Within r2SCAN shifted to the HSE06 gap, Ra2Mn2OSe2F2 in I4/mmm is found to have an onset of direct absorption at 1 per μm of 3.20 eV, a calculated onset above band gap of 0.59 eV, an onset of direct absorption at 10 per μm of 4.03 eV, a direct absorption at 589 nm of 0.00 per μm and an efficiency of an ideal solar cell 0.5 μm thick by direct absorption of 2.3 %.

the cadmium neptunium oxide CdNpO4 in Cmmm was studied in r2SCAN shifted to the HSE06 gap, where its onset of direct absorption at 1 per μm equals 4.12 eV, its calculated onset above band gap equals 0.86 eV, its onset of direct absorption at 10 per μm equals 4.25 eV, its direct absorption at 589 nm equals 0.00 per μm and its efficiency of an ideal solar cell 0.5 μm thick by direct absorption equals 0.3 %.

Within r2SCAN shifted to the HSE06 gap, Tl2PuO2F4 in C2/m is found to have an onset of direct absorption at 1 per μm of 3.84 eV, a calculated onset above band gap of 0.69 eV, an onset of direct absorption at 10 per μm of 5.07 eV, a direct absorption at 589 nm of 0.00 per μm and an efficiency of an ideal solar cell 0.5 μm thick by direct absorption of 0.5 %.

C9H10N2OS in P21 was studied in r2SCAN+rVV10 shifted to the HSE06 gap, where its onset of direct absorption at 1 per μm equals 3.62 eV, its calculated onset above band gap equals 0.02 eV, its onset of direct absorption at 10 per μm equals 4.10 eV, its direct absorption at 589 nm equals 0.00 per μm and its efficiency of an ideal solar cell 0.5 μm thick by direct absorption equals 0.8 %.